Computed values

r2SCAN+U predicts that LaY3Ti4O12 [Pm] has a C46 of 0.1 GPa. r2SCAN predicts that La2CrPdAs2O2 [P-4m2] has a formation energy per atom of -2.08 eV/atom. r2SCAN predicts that BaMgPd2In4 [Amm2] has an ε′(633 nm) of -8.7 and a dielectric loss factor ε″ at 633 nm wavelength of 20. r2SCAN predicts that β-Si3N4 [P63/m] has a mn* parallel to the (001) plane of 1.5 m0 and a me*[001] of 0.22 m0. In the lab, Si3N4 (amorphous) shows an electron mass of 0.5 m_e (film, approximate value). PET-OMat-S (machine-learned potential) predicts that Co3Pt4Cu5 [P3m1] (-0.75% uniaxial strain along [11-20]) has a strain energy of 0.588 meV per atom and a uniaxial stress (tension positive) of -1.909 GPa. r2SCAN predicts that TaNb12Bi3 [Pmmm] has an ε″ (interband, 3 eV) of 20 and an ε″ (interband, 5 eV) of 11. HSE06 predicts that Li2CeVO4 [I-4m2] has a calculated E_gap of 2.07 eV. HSE06 with spin–orbit coupling gives holes in Suzuki-type Li6MgBr8 [Fm-3m] a S at carrier concentration 1e+18 cm⁻³ and T = 300 K of 652 uV/K, a S at carrier concentration 1e+19 cm⁻³ and T = 300 K of 454 uV/K, a S at carrier concentration 1e+20 cm⁻³ and T = 300 K of 261 uV/K and a S at carrier concentration 1e+21 cm⁻³ and T = 300 K of 98 uV/K. r2SCAN gives Tl2PdF4 [C2/m] a number of electrons in occupied 6s states per Tl atom of 1.8, a thallium 6s band centre (filled states only, valence band top at zero) of -3.00 eV, a number of electrons in occupied 6p states per Tl atom of 0.5, a thallium 6p band centre (filled states only, valence band top at zero) of -3.90 eV, a number of electrons in occupied 4d states per Pd atom of 8.4 and a palladium 4d band centre (filled states only, valence band top at zero) of -1.50 eV. r2SCAN gives LaNiRhB2C [I-4m2] a number of electrons in occupied 5d states per La atom of 1.9, a centre of gravity of the occupied La 5d states with respect to the Fermi energy of -3.57 eV, a number of electrons in occupied 4f states per La atom of 0.2, a centre of gravity of the occupied La 4f states with respect to the Fermi energy of -2.24 eV, a number of electrons in occupied 3d states per Ni atom of 8.8 and a centre of gravity of the occupied Ni 3d states with respect to the Fermi energy of -2.04 eV. HSE06 gives MgCoP4O12 [C2/c] a maximum absolute local magnetic moment on Co (atomic-sphere integration) of 2.64 μB. r2SCAN+rVV10 predicts that indium (110) on top of gallium phosphide (110), lattice match 2 has a shortest nearest-neighbour distance across the interface of 2.56 Å and a dipole potential step across the interface of -0.825 eV.